Computed values

Formula & Symmetry & Case & Theory & Remark & Result \\
\hline
NiAs-type scandium monotelluride & #194 & - & PBEsol+SOC & - & plasma frequency 3.2 eV; root-mean-square Fermi velocity 0.35 ×10⁶ m/s; total DOS at the Fermi level (both spins) 0.80 per eV per atom; λ$_{ep}$ 0.37; transport electron-phonon coupling constant 0.42; λ$_{tr}$-weighted median phonon energy 13 meV \\
Sr$_{6}$Bi$_{3}$I$_{2}$Br & #12 & - & DFT (PBEsol) & - & mean atomic volume 38.4 Å^3/atom \\
CsK3Si2As4 & Pmma & - & r2SCAN+rVV10 & - & mean atomic volume 33.4 Å^3/atom \\
ScGeMoO6 & P42nm & - & r2SCAN+U & - & rms vibrational amplitude of oxygen in the c direction at 298 K 0.065 angstrom; root-mean-square displacement of oxygen perpendicular to the c axis at 298 K 0.073 angstrom \\
ordered HgS$_{0.25}$Se$_{0.5}$Te$_{0.25}$ & #10 & - & r2SCAN meta-GGA & - & average of the 6 shortest interatomic distances from the Hg site 2.892 angstrom \\
AgGa$_{2}$AsSe$_{2}$ & #119 & point defect N$_{Se}$ & r2SCAN+rVV10 with HSE06 band edges & - & zero-phonon line (ZPL) for electron capture at q = 0 0.61 eV; reorganization energy for electron capture by the q = 0 defect 0.12 eV; peak emission energy E$_{em}$ for electron capture at charge 0 (if radiative) 0.48 eV; full width at half maximum of the emission band at 300 K for electron capture at charge 0 0.19 eV \\
FeN$_{2}$Se$_{2}$ & #12 & - & r2SCAN+rVV10 & - & elastic tensor component C$_{11}$ 52.9 GPa; elastic tensor component C$_{12}$ 20.7 GPa; elastic tensor component C$_{13}$ 5.8 GPa; elastic tensor component C$_{22}$ 68.4 GPa; elastic tensor component C$_{23}$ 4.2 GPa; elastic tensor component C$_{33}$ 16.3 GPa \\
Sr$_{2}$AgGe$_{2}$Si & #69 & - & r2SCAN meta-GGA & - & imaginary dielectric function ε$_{2}$ (interband only) at 0.5 eV 12; imaginary dielectric function ε$_{2}$ (interband only) at 0.75 eV 18; imaginary dielectric function ε$_{2}$ (interband only) at 1 eV 16; imaginary dielectric function ε$_{2}$ (interband only) at 1.25 eV 11; imaginary dielectric function ε$_{2}$ (interband only) at 1.5 eV 9.9; imaginary dielectric function ε$_{2}$ (interband only) at 2 eV 16 \\
FeIr$_{3}$ & #221 & +1.5% uniaxial strain along [110] & PBEsol+DMFT & - & largest paramagnetic-state d-shell local moment at long times 0.873 Bohr magnetons; largest unscreened (instantaneous) d-shell local moment 2.066 Bohr magnetons; quasiparticle mass renormalization 1.443 \\
Fe$_{2}$BP$_{3}$O$_{12}$ & #176 & point defect V$_{P}^{×}$, P-rich & r2SCAN+U & - & defect formation energy without geometry optimisation 16.31 eV; change in net magnetic moment 1 Bohr magnetons \\
B2 CoGa & Pm-3m & +2% uniaxial strain along [001], other dimensions held & DFT-LDA & - & lowest zone-centre optic mode frequency (negative when imaginary) 237.1 1/cm \\
KRbCdSnCl$_{6}$ & #146 & - & DFT (PBEsol) & - & lowest zone-centre optic mode frequency (negative when imaginary) 16.83 1/cm; average ε$_{∞}$ 3.787; long-wavelength index of refraction (isotropic average) 1.946; double refraction (n$_{e}$ − n$_{o}$) -0.049 \\
ordered Cd$_{0.125}$Mg$_{0.875}$S$_{0.75}$Se$_{0.25}$ & #156 & - & SevenNet-l3i5 (machine-learned potential) & without LO-TO splitting & top zone-centre optical mode 375 1/cm \\
LaYPt2Ga2 & P-3m1 & - & r2SCAN meta-GGA & - & d$_{NN}$(Pt–Ga) 2.57 angstrom; d$_{NN}$(Y–Ga) 3.05 angstrom; d$_{NN}$(La–Pt) 3.30 angstrom \\
Hf2CBi & P63/mmc & - & r2SCAN meta-GGA & - & computed band gap with SOC 0.00 eV \\
ordered In$_{0.4}$Al$_{0.6}$As & #119 & at 3 GPa & HSE06 hybrid DFT & - & lowest zone-centre optic mode frequency (negative when imaginary) 49.65 1/cm \\
ZrCuAu$_{2}$Zn$_{2}$ & #164 & - & r2SCAN meta-GGA & - & Zr 4d orbital occupancy per atom 3.3; Zr 4d-band center vs. E$_{F}$ (occupied states) -2.42 eV; Cu 3d orbital occupancy per atom 9.8; Cu 3d-band center vs. E$_{F}$ (occupied states) -2.84 eV; Au 5d orbital occupancy per atom 9.6; Au 5d-band center vs. E$_{F}$ (occupied states) -5.28 eV \\
Sc$_{2}$IrPd & #123 & - & r2SCAN meta-GGA & - & imaginary dielectric function ε$_{2}$ (interband only) at 0.5 eV 47; imaginary dielectric function ε$_{2}$ (interband only) at 0.75 eV 28; imaginary dielectric function ε$_{2}$ (interband only) at 1 eV 25; imaginary dielectric function ε$_{2}$ (interband only) at 1.25 eV 20; imaginary dielectric function ε$_{2}$ (interband only) at 1.5 eV 13; imaginary dielectric function ε$_{2}$ (interband only) at 2 eV 10 \\
La$_{6}$CoRuSn$_{2}$ & #139 & - & r2SCAN meta-GGA & - & ΔH$_{f}$ -0.52 eV/atom \\
Ca$_{2}$RhCuSn$_{4}$ & #38 & - & r2SCAN meta-GGA & - & imaginary dielectric function ε$_{2}$ (interband only) at 3 eV 15; imaginary dielectric function ε$_{2}$ (interband only) at 5 eV 7.6 \\
Co$_{2}$Fe$_{3}$Nb(PO$_{4}$)$_{6}$ & #146 & - & r2SCAN+U & - & EFG V$_{zz}$ (Nb) -1.01 ×10²¹ V/m²; electric field gradient asymmetry η at the niobium nucleus 0.35; magnitude of e²qQ/h at the Nb site 7.78 MHz; highest ν$_{NQR}$(Nb) 1.28 MHz \\
Sn3Si7 & I-4m2 & at 1.5 GPa & DFT (PBEsol) & - & lowest zone-centre optic mode frequency (negative when imaginary) 24.85 1/cm \\
Pb$_{2}$Bi$_{2}$Ti$_{4}$O$_{13}$ & #44 & - & HSE06 hybrid DFT & without LO-TO splitting & top zone-centre optical mode 841 1/cm \\
Zr11Co4Ga9 & Cmmm & - & r2SCAN meta-GGA & - & ΔH$_{f}$ -0.54 eV/atom \\